Computed values

monoclinic Cs$_3$NaAu$_2$As$_2$ in Pm, No. 6
functional: PBEsol
unit cell volume: 264.5 Å³
number of formula units Z: 1

ZrTi2Pd3Si3 in P3m1
functional: HSE06
cell volume V (Z = 1): 154.4 Å³

rhombohedral Ce$_2$Co$_3$Al in R$\bar{3}$m, No. 166
functional: r2SCAN
volume of the unit cell (hexagonal axes): 282.8 Å³
number of formula units Z: 3
volume per atom: 15.71 Å³

AlSb in F-43m
functional: MACE-MPA-0 (machine-learned potential)
conventional cell volume (Z = 4): 239.3 Å³

cubic titanium disilicide in Fm$\bar{3}$m, No. 225
functional: PBE
volume of the conventional unit cell (Z = 4): 213.8 Å³

rhombohedral SrPbS$_2$ in R$\bar{3}$m, No. 166
functional: PBEsol
unit-cell volume (hexagonal axes): 316.3 Å³
number of formula units Z: 3

trigonal SrSnV$_2$O$_8$ in P$\bar{3}$m1, No. 164
functional: r2SCAN
volume of the conventional unit cell (Z = 1): 185.0 Å³

orthorhombic Zr$_3$SiO in Cmcm, No. 63
functional: OFR2
unit-cell volume (Z = 4): 324.7 Å³